Calculated properties

Within r²SCAN, La14YMg (Amm2) is found to have a unit cell volume (32 atoms) of 1159 Å³.
Within B3LYP, SrMg2Sb2 (P-3m1) is found to have a unit-cell volume (5 atoms) of 156.3 Å³ and a volume per atom of 31.27 Å³.